Compound; Space group; Method; Result
In₅N₂P₂As; #160; r2SCAN+SOC; "volume of the unit cell (hexagonal axes, 30 atoms) 656.8 Å³; volume per atom 21.89 Å³"
wurtzite-derived ZnSiN₂; -; AM05; volume of the unit cell (Z = 4) 164.2 Å³
MgZrPd₂; #123; HSE03; volume of the unit cell (Z = 1) 71.15 Å³
ordered Y₂LiIn₀.₅Ga₀.₅; #166; MS0; "volume of the unit cell (hexagonal axes) 588.5 Å³; number of atoms in the cell 24"
Li₃VS₄; #215; PBE; "volume of the unit cell 212.5 Å³; number of atoms in the cell 8"
Au₂AgPdIn₂; #5; PBEsol; "volume of the unit cell 212.6 Å³; number of atoms in the cell 12; volume per atom 17.72 Å³"
BaIrBr₆; #166; LDA; "volume of the unit cell (hexagonal axes) 657.2 Å³; number of formula units Z 3; volume per atom 27.39 Å³"
ZrGe5N8; I-4; PET-MAD-S 1.6 (machine-learned potential); volume of the unit cell (Z = 2) 335.9 Å³
MgAu₃; #194; MACE-MPA-0 (machine-learned potential); volume of the unit cell (Z = 2) 143.0 Å³
CaAl₂TaS₆; #4; r2SCAN; "volume of the unit cell 1807 Å³; number of formula units Z 8"
Hg3Zn2S5; R3m; Stillinger-Weber (force field); "volume of the unit cell (hexagonal axes) 685.6 Å³; number of formula units Z 3"
ordered In₀.₅Al₀.₅N; #160; rev-vdW-DF2; volume of the unit cell (hexagonal axes, 12 atoms) 158.6 Å³
ScCdAlO₄; #160; r2SCAN; "volume of the unit cell (hexagonal axes, 21 atoms) 247.5 Å³; volume per atom 11.79 Å³"
ZnInAlTe₄; #82; r2SCAN; "volume of the unit cell 460.9 Å³; number of atoms in the cell 14"
Ca₃PCl₃ perovskite; -; PET-OMAD-S (machine-learned potential); "volume of the unit cell 177.6 Å³; number of formula units Z 1"
tetragonal perovskite RbTaO₃; #99; r2SCAN; "volume of the unit cell 66.45 Å³; number of atoms in the cell 5; volume per atom 13.29 Å³"
NaIn₄I₅; #166; r2SCAN; "volume of the unit cell (hexagonal axes) 1224 Å³; number of atoms in the cell 30"
body-centered cubic Na; -; r2SCAN+D3; "volume of the unit cell 72.30 Å³; number of atoms in the cell 2; volume per atom 36.15 Å³"
La₂Rh₂Bi; #127; PBEsol; volume of the unit cell (10 atoms) 230.3 Å³
SnTeSe; #31; PBEsol; "volume of the unit cell (6 atoms) 180.1 Å³; volume per atom 30.02 Å³"
Mg₂CdHgZnSe₅; #8; PBEsol; "volume of the unit cell 524.1 Å³; number of formula units Z 2"
Mg₂AgH₅; #63; r2SCAN; "volume of the unit cell 346.4 Å³; number of atoms in the cell 32"
HfGeS; #129; PBE; "volume of the unit cell 105.7 Å³; number of formula units Z 2; volume per atom 17.61 Å³"
Rb₂AuI; #225; r2SCAN; "volume of the unit cell 629.6 Å³; number of formula units Z 4; volume per atom 39.35 Å³"